DFT results

## CdSbP (C2)
PET-MAD-S 1.6 (machine-learned potential) results
unit-cell volume: 324.6 Å³
number of atoms in the cell: 12

## ordered AgInTe1.5Se0.5 (C2, #5)
r²SCAN+rVV10 results
unit-cell volume: 510.4 Å³
number of atoms in the cell: 16
volume per atom: 31.90 Å³

## Cl9 Sb1 Se1 (P21/m, #11)
r²SCAN+rVV10 results
unit-cell volume (44 atoms): 1184 Å³

## Mg3 O4 Zn1 (Pmmm, #47)
DFT-r2SCAN results
unit-cell volume: 75.20 Å³
number of formula units Z: 1

## S1 Se4 Sn5 (C2/m, #12)
DFT-r2SCAN results
unit-cell volume: 533.6 Å³
number of formula units Z: 2

## Ga2 P1 Sb1 (I-42d, #122)
r²SCAN+rVV10 results
unit-cell volume: 381.8 Å³
number of formula units Z: 4

## Fe1 Hf2 P1 (P21/m, #11)
DFT-r2SCAN results
unit-cell volume (8 atoms): 129.4 Å³

## Ba1 Ge1 Ir1 (P4/nmm, #129)
DFT-PBEsol results
unit-cell volume: 164.3 Å³
number of formula units Z: 2
volume per atom: 27.38 Å³

## Ge13 Ir4 Y3 (Pm-3n, #223)
DFT-r2SCAN results
unit-cell volume (40 atoms): 726.0 Å³

## C1 Co2 Si1 Y2 (Immm, #71)
DFT-r2SCAN results
unit-cell volume (Z = 2): 198.0 Å³

## Co3 Ru1 W2 (R-3m, #166)
DFT-r2SCAN results
unit-cell volume (hexagonal axes, Z = 3): 231.9 Å³
volume per atom: 12.89 Å³

## Ca1 O8 V2 Zn3 (R-3m, #166)
DFT-PBEsol results
unit-cell volume (hexagonal axes, Z = 3): 465.4 Å³

## Al1 Ga1 O3 (R-3, #148)
DFT-PBEsol results
unit-cell volume (hexagonal axes): 274.2 Å³
number of formula units Z: 6

## O4 Sn1 W1 (Cmmm, #65)
DFT-PBEsol results
unit-cell volume (12 atoms): 143.4 Å³

## In (R-3m)
PET-MAD-S 1.6 (machine-learned potential) results
unit-cell volume (hexagonal axes): 77.98 Å³
number of atoms in the cell: 3

## Ca1 Mn1 S2 (R3m, #160)
SevenNet-0 (machine-learned potential) results
remark: not the ground state
unit-cell volume (hexagonal axes): 318.8 Å³
number of atoms in the cell: 12